Simulation summary

PuOCl (plutonium oxychloride) in P4/nmm, No. 129 was studied in PBEsol (remark: doubtful), where its average DOS within approximately ±0.4 eV of the Fermi level equals 1.873 states/eV per atom and its spin polarisation of the electronic states near the Fermi level equals 100 %. Within r2SCAN+SOC, MgZnTe2 in P-31m, No. 162 is found to have an average DOS within approximately ±0.4 eV of the Fermi level of 0.149 states/eV per atom. Within HSE06, Nb3V3Al2 in I4mm, No. 107 is found to have an average DOS within approximately ±0.4 eV of the Fermi level of 0.508 states/eV per atom, a maximum phonon frequency at Γ (simulation cell) of 344.0 cm⁻¹ and an energy relative to the composition-weighted average of V3Al and Nb3Al in their P4/mmm forms of 36.38 meV atom⁻¹. Within r2SCAN+D3(BJ), Sn3ZrS7Te in P3m1, No. 156 is found to have an average DOS within approximately ±0.4 eV of the Fermi level of 0.140 states/eV per atom.